DFT results

Calculations on Ba4RhAg3 (space group R-3m) with GGA-PBEsol yield a D(E) averaged from about 0.2 eV below to about 0.2 eV above E_F of 0.555 states/eV per atom, a shear modulus (VRH average) of 11.40 GPa, a polycrystalline Young's modulus (Hill) of 30.63 GPa, a C11 of 45.38 GPa, a C12 of 28.74 GPa and a C13 of 22.01 GPa.
Calculations on ZrTi2PtN (space group P4/mmm) with r²SCAN yield an absorption cross section per particle volume (C_abs/V) for a small sphere immersed in water, 400 to 700 nm of 16 μm²/μm³ and an absorption cross section per particle volume (C_abs/V) for a small sphere immersed in water, 700 to 1350 nm of 5.1 μm²/μm³.
With r²SCAN, we obtain for Li2Cu3(SeO3)2(SeO4)2 (space group C2/c) (at 300 K) a phonon frequency below which 50% of the heat is carried for a grain size of 100 nm of 44 cm⁻¹ and a phonon frequency below which 90% of the heat is carried for a grain size of 100 nm of 150 cm⁻¹.
With r²SCAN, we obtain for PtCrO₄ (space group I4₁md) a CIELAB lightness L* of 58, a CIELAB red-green coordinate a* of -4, a colour coordinate b* of 0.00 and a C*_ab of 4.
Calculations on Pd₂₂Se₃ (space group C222) with a learned potential, on slabs that it relaxed and DFT didn't yield a mean surface energy γ of the equilibrium morphology (slabs relaxed by ML force field, not by DFT) of 0.87 J m-2, a fractional contribution of the dominant facet family to the Wulff surface area, using MLFF-relaxed rather than DFT-relaxed slabs of 61 %, an equilibrium morphology flatness from MLFF-optimised slabs without DFT re-optimisation of 3.51, a Wulff shape elongation (MLIP-relaxed slabs, no DFT relaxation) of 1 and an ECS sphericity from MLFF-relaxed slabs without DFT relaxation of 0.72.
With r2SCAN+rVV10, we obtain for Ga₂Se₃ (space group I4₁md) an electron DOS mass m_de of 1.2 m_0, a conduction band effective density of states N_c at 300 K of 3.3e+19 per cm³, a ΔE to next CB of 0.13 eV, a m_h* of 0.85 m_0, a density of states effective mass of holes of 1.7 m_0 and a VB effective density of states at 300 K of 5.6e+19 per cm³.
With HSE, we obtain for GaAl₂P₃ (space group P3m1) ((0001) plane strained biaxially by -3.6%, remaining dimensions unchanged) a computed VBM–CBM gap of 1.9 eV.
With r²SCAN, we obtain for Na₃In₃TeS₈ (space group R-3m) a m_e* of 0.47 m_0.